r2SCAN+rVV10 gives Sr2ZnHfSe5 (Cmc21) an energy offset between the first and second valence bands of 0.00 eV.

r2SCAN+rVV10 predicts that K2ThSeS2 (C2/m, monoclinic) has an energy offset between the first and second valence bands of 0.00 eV.